{"compound": "monoclinic K₂InAs₂", "space_group": "No. 12", "method": "r²SCAN+rVV10", "Fermi-level density of states [per eV per atom]": 0.17}
{"compound": "Ta4N5", "space_group": "I4/m", "method": "r²SCAN", "Fermi-level density of states [per eV per atom]": 0.16}
{"compound": "LaSc2Pd9", "space_group": "P4/mmm", "method": "r²SCAN", "Fermi-level density of states [per eV per atom]": 0.41}
{"compound": "orthorhombic MoNi₆Zn", "space_group": "No. 25", "method": "r²SCAN", "Fermi-level density of states [per eV per atom]": 0.74}
{"compound": "orthorhombic Pd₅Ag", "space_group": "No. 59", "method": "r²SCAN", "Fermi-level density of states [per eV per atom]": 1.13}
{"compound": "orthorhombic AgScTe₂O₈", "space_group": "No. 65", "method": "r²SCAN", "Fermi-level density of states [per eV per atom]": 0.038}
{"compound": "trigonal IrGe₄", "space_group": "No. 152", "method": "r²SCAN", "Fermi-level density of states [per eV per atom]": 0.23}
{"compound": "monoclinic U₄PSe₃", "space_group": "No. 10", "method": "r²SCAN", "Fermi-level density of states [per eV per atom]": 0.54}
{"compound": "tetragonal AuGa₂Se₄", "space_group": "No. 111", "method": "r²SCAN+rVV10", "Fermi-level density of states [per eV per atom]": 0.50}
{"compound": "FeCo2Zn", "space_group": "P4/mmm", "method": "r²SCAN", "Fermi-level density of states [per eV per atom]": 0.44}
{"compound": "hexagonal Y₃PtGa₃Sn₂", "space_group": "No. 189", "method": "r²SCAN", "Fermi-level density of states [per eV per atom]": 0.42}
{"compound": "Ba3Ag2Ga4", "space_group": "C2/m", "method": "r²SCAN", "Fermi-level density of states [per eV per atom]": 0.50}
{"compound": "triclinic KCu₂PdBr₈", "space_group": "No. 2", "method": "r²SCAN+U+rVV10", "Fermi-level density of states [per eV per atom]": 0.32}
{"compound": "Ca2Rh4SnGe3", "space_group": "P-4m2", "method": "r²SCAN", "Fermi-level density of states [per eV per atom]": 0.46}
{"compound": "tetragonal ScMnCoGe₂", "space_group": "No. 119", "method": "r²SCAN", "Fermi-level density of states [per eV per atom]": 0.57}
{"compound": "V2Re", "space_group": "I4/mmm", "method": "r²SCAN", "Fermi-level density of states [per eV per atom]": 0.44}